1. CaBi2O(PO4)2 (Pnma): r2SCAN shifted to the HSE06 gap+SOC long-wavelength refractive index 1.96, high-frequency dielectric constant ε∞ 3.84, index of refraction n for 589 nm light 2.02, Δn (long-wavelength limit) 0.103, Δn at 589 nm 0.111, Abbe coefficient 20
2. rock-salt PaN(111)/orthorhombic W2C(101): r2SCAN+rVV10 work of separation 4.46 J/m2, minimum interfacial distance 2.42 Å, Φ(film) − Φ(substrate) -1.28 eV
3. V8GaC4 (C2/m): DFT-r2SCAN formation energy -0.54 eV/atom
4. In5C3As (P63mc): DFT-PBEsol formation energy 0.80 eV/atom
5. LiAcIrO5 (C2/c): DFT-r2SCAN volume 12.8 A^3/atom
6. TlPdSe (C2/m): r2SCAN+rVV10 imaginary part of the dielectric constant due to interband transitions at 0.5 eV 0.25, imaginary part of the dielectric constant due to interband transitions at 0.75 eV 8.0, imaginary part of the dielectric constant due to interband transitions at 1 eV 20, imaginary part of the dielectric constant due to interband transitions at 1.25 eV 23, imaginary part of the dielectric constant due to interband transitions at 1.5 eV 19, imaginary part of the dielectric constant due to interband transitions at 2 eV 20
7. Sc8CuTe3 (Pm): DFT-r2SCAN net spin magnetic moment including spin–orbit interaction 0.08 μB per formula unit
8. Hf3Rh2CuGaAl2 (Amm2): DFT-r2SCAN nearest-neighbour bond length d(Cu–Al) 2.49 Å, nearest-neighbour bond length d(Cu–Ga) 2.50 Å, nearest-neighbour bond length d(Rh–Al) 2.68 Å, nearest-neighbour bond length d(Hf–Rh) 2.74 Å
9. GdSeI (Pmmn): DFT-HSE06 calculated bandgap in the monolayer limit 3.34 eV
10. α-quartz SiO2, defect pair of a substitutional carbon impurity at the silicon site and a substitutional carbon impurity at the silicon site: PBE0 (remark: C_Si–C_Si(0) may not be converged) (+/0) level relative to the valence band maximum 2.91 eV
11. K6OSe2 (P-3m1): r2SCAN+rVV10 G 13.9 GPa, elastic modulus 34.7 GPa, Poisson's ratio σ 0.24, density ρ 2.71 g/cm^3, bulk modulus 22.4 GPa, universal anisotropy index (5G_V/GR + KV/KR − 6) 0.13
12. AgVO(AsO4) (C2/c): r2SCAN+U volume 11.9 A^3/atom
13. hexagonal beta-CuSCN, substitutional arsenic impurity at the sulfur site: DFT-HSE06 (0/-) level relative to the valence band maximum 1.21 eV, (0/-) level's depth below the conduction band minimum 1.99 eV
14. ordered Hg0.5Cd0.5Se0.5S0.5 (R3m), substitutional lithium impurity at the mercury site: r2SCAN+rVV10 with HSE06 band edges (0/-) level relative to the valence band maximum 0.03 eV, (0/-) level's depth below the conduction band minimum 0.66 eV
15. TaNbO2N2 (C2/m): DFT-r2SCAN elastic constant C46 -4.2 GPa
16. Rb2KInI3Br (Pm): PET-OMat-S (machine-learned potential) volume 46.8 A^3/atom
17. BaMoO3(SeO3) (P21/c): DFT-r2SCAN constant-volume specific heat capacity at 298 K 0.417 J g⁻¹ K⁻¹
18. La2TiZnSb2O2 (P-4m2): DFT-r2SCAN relative change in magnetic moment per unit volumetric strain, (dM/M)/(dV/V) 1.84, bulk modulus 67.4 GPa
19. ordered Al0.75In0.25O (Amm2): DFT-HSE06 Al–neighbour distance averaged over the 4 closest atoms 1.909 Å
20. Sr2GeN2 (Cmce), conduction electrons: r2SCAN+SOC (remark: The undoped crystal's own electrons and holes change the coefficient by 10 μV/K or more up to 10²⁰ per cm³ at 300 K, up to 10²⁰ at 600 K and up to 10²⁰ at 900 K, and the second set's often at heavier doping and lower temperature too. Those values hang on the overlap, and on giving electrons and holes the same relaxation time. r2SCAN can close a real gap. HSE06 gives these bands a gap of 0.01 eV) 600 K Seebeck coefficient when doped to 1e+18 carriers per cubic centimeter -20 uV/K, 600 K Seebeck coefficient when doped to 1e+19 carriers per cubic centimeter -24 uV/K, 600 K Seebeck coefficient when doped to 1e+20 carriers per cubic centimeter -57 uV/K, 600 K Seebeck coefficient when doped to 1e+21 carriers per cubic centimeter -43 uV/K
21. Ti2InN (P63/mmc): DFT-r2SCAN imaginary part of the dielectric constant due to interband transitions at 3 eV 12, imaginary part of the dielectric constant due to interband transitions at 5 eV 11
22. Ta2MoO6 (C2/m), (110) surface, ending in O over O and Ta: DFT-r2SCAN azimuthally averaged tensile surface stress -0.1 N/m
23. ordered Mg0.8Cd0.2Te (P3m1): Boltzmann equation in r2SCAN+rVV10 κL,max/κL,min at 300 K (r2SCAN, BTE) 1.68, vdW-corrected r2SCAN phonon thermal conductivity κph in the direction of poorest heat conduction at 300 K 3.95 W/(m K), mean phonon Γ/ω at 300 K (r2SCAN BTE) 1.20 %, average κL at 300 K (BTE, r2SCAN) 5.74 W/(m K)
24. double perovskite Lu2NiMnO6: r2SCAN+U energy above the ground-state hull 0.0 meV/atom, density ρ 8.83 g/cm^3
25. BaCu2SnS4 (C2): DFT-r2SCAN elastic constant C11 67.9 GPa, elastic constant C12 41.5 GPa, elastic constant C13 22.2 GPa, elastic constant C22 94.8 GPa, elastic constant C23 21.3 GPa, elastic constant C33 45.6 GPa
26. Ti3VIr (Pm-3m): DFT-r2SCAN site-projected magnetic moment of V 1.89 μ_B, site-projected magnetic moment of Ir 0.06 μ_B
27. C7H4O2SZn (C2/c): r2SCAN+rVV10 bulk interlayer spacing 13.54 Å, shortest interatomic distance between layers 2.21 Å
28. Na3Cr2ZrS6 (C2/m): DFT-r2SCAN total magnetic moment per atom 0.00 μ_B/atom
29. KSmP4O12 (C2/c): DFT-r2SCAN elastic constant C11 87.4 GPa, elastic constant C12 1.0 GPa, elastic constant C13 13.7 GPa, elastic constant C22 59.1 GPa, elastic constant C23 23.9 GPa, elastic constant C33 96.5 GPa
30. KSr2SbBr8 (P2/m): r2SCAN+rVV10 Br 4p-band center vs. VBM (occupied states) -1.58 eV
31. SrMg2NiF8 (Cmmm): r2SCAN+U elastic constant C11 195 GPa, elastic constant C12 18.3 GPa, elastic constant C13 90.0 GPa, elastic constant C22 191 GPa, elastic constant C23 36.4 GPa, elastic constant C33 166 GPa
32. Li4Tm3ScSe8 (R-3m): DFT-r2SCAN in-plane (ab) electron effective mass 0.58 m_0, electron effective mass along c 0.83 m_0